[r2SCAN meta-GGA] tetragonal Pd5AlSe (space group P4/mmm): avg. Bader vol. (Pd) = 17.2 Å^3, avg. Bader vol. (Al) = 7.1 Å^3, avg. Bader vol. (Se) = 17.2 Å^3
[r2SCAN meta-GGA] rhombohedral CaMnIn4S8 (space group R3m): avg. Bader vol. (Ca) = 14.9 Å^3, avg. Bader vol. (Mn) = 11.8 Å^3, avg. Bader vol. (In) = 16.8 Å^3, avg. Bader vol. (S) = 29.6 Å^3
[r2SCAN meta-GGA] monoclinic Ba3PtAl10O20 (space group C2/m): avg. Bader vol. (Ba) = 23.7 Å^3, avg. Bader vol. (Pt) = 12.3 Å^3, avg. Bader vol. (Al) = 3.5 Å^3, avg. Bader vol. (O) = 15.3 Å^3
[r2SCAN meta-GGA] Cu8Sb (space group I4/mmm): avg. Bader vol. (Cu) = 11.9 Å^3, avg. Bader vol. (Sb) = 18.6 Å^3
[r2SCAN meta-GGA] monoclinic Cu2AgZn2 (space group C2/m): avg. Bader vol. (Cu) = 12.8 Å^3, avg. Bader vol. (Ag) = 16.7 Å^3, avg. Bader vol. (Zn) = 12.6 Å^3
[r2SCAN+rVV10] monoclinic Ga2S3 (space group Cm): avg. Bader vol. (Ga) = 12.4 Å^3, avg. Bader vol. (S) = 28.9 Å^3
[r2SCAN meta-GGA] tetragonal Sr2NiBiN (space group P4/mmm): avg. Bader vol. (Sr) = 19.4 Å^3, avg. Bader vol. (Ni) = 19.5 Å^3, avg. Bader vol. (Bi) = 43.0 Å^3, avg. Bader vol. (N) = 16.2 Å^3
[r2SCAN+rVV10] triclinic C26H30N2NiO4P2S4 (space group P-1): avg. Bader vol. (N) = 12.2 Å^3, avg. Bader vol. (H) = 6.3 Å^3, avg. Bader vol. (Ni) = 10.2 Å^3, avg. Bader vol. (C) = 10.8 Å^3, avg. Bader vol. (P) = 6.7 Å^3, avg. Bader vol. (O) = 15.0 Å^3
[r2SCAN+U+rVV10] tetragonal Cs2TiBr4 (space group I4/mmm): avg. Bader vol. (Cs) = 39.0 Å^3, avg. Bader vol. (Ti) = 12.7 Å^3, avg. Bader vol. (Br) = 39.2 Å^3
[r2SCAN meta-GGA] orthorhombic Y6CoIn2 (space group Imm2): avg. Bader vol. (Y) = 21.1 Å^3, avg. Bader vol. (Co) = 36.2 Å^3, avg. Bader vol. (In) = 42.7 Å^3
[r2SCAN meta-GGA] monoclinic Sc2MnSn2 (space group C2/m): avg. Bader vol. (Sc) = 13.4 Å^3, avg. Bader vol. (Mn) = 18.6 Å^3, avg. Bader vol. (Sn) = 32.4 Å^3
[r2SCAN meta-GGA] perovskite-type SmRh3B: avg. Bader vol. (Sm) = 15.8 Å^3, avg. Bader vol. (Rh) = 17.3 Å^3, avg. Bader vol. (B) = 6.8 Å^3
[r2SCAN meta-GGA] trigonal Co3Be2Si (space group P-3m1): avg. Bader vol. (Co) = 13.6 Å^3, avg. Bader vol. (Be) = 1.9 Å^3, avg. Bader vol. (Si) = 9.8 Å^3
[r2SCAN meta-GGA] Rh6SnSb (space group Fm-3m): avg. Bader vol. (Rh) = 15.3 Å^3, avg. Bader vol. (Sn) = 14.1 Å^3, avg. Bader vol. (Sb) = 15.3 Å^3
[r2SCAN meta-GGA] tetragonal Th2Ru6C5 (space group P4/mbm): avg. Bader vol. (Th) = 18.9 Å^3, avg. Bader vol. (Ru) = 15.7 Å^3, avg. Bader vol. (C) = 8.2 Å^3
[r2SCAN meta-GGA] tetragonal BaSr2CaAu (space group P4/mmm): avg. Bader vol. (Ba) = 54.6 Å^3, avg. Bader vol. (Sr) = 33.2 Å^3, avg. Bader vol. (Ca) = 38.3 Å^3, avg. Bader vol. (Au) = 67.2 Å^3